Calculated properties

When As3Cu2La2O (space group P21/m) is calculated with r2SCAN meta-GGA, the 44 component of the elastic stiffness tensor in Voigt notation is 45.6 GPa, the 55 component of the elastic stiffness tensor in Voigt notation is 45.2 GPa, the 66 component of the elastic stiffness tensor in Voigt notation is 52.2 GPa, the 15 component of the elastic stiffness tensor in Voigt notation is 1.9 GPa, the 25 component of the elastic stiffness tensor in Voigt notation is -2.0 GPa and the 35 component of the elastic stiffness tensor in Voigt notation is -3.0 GPa. We ran r2SCAN meta-GGA on the (011) surface of Cl2O3RbSeY (space group P-1) (top layer Cl, then O, from the bulk band edges) and found that its E_vac − E_CBM is 2.7 eV. When N4SiTi6 (space group Cmcm) is calculated with r2SCAN meta-GGA, the silicon electric field gradient (V_zz) is 1.45 ×10²¹ V/m² and the asymmetry parameter of the electric field gradient at Si is 0.60. We ran r2SCAN+U+rVV10 on Hg2CrF8 (space group C2/m) and found that its net spin moment is 0.2 μ_B/atom.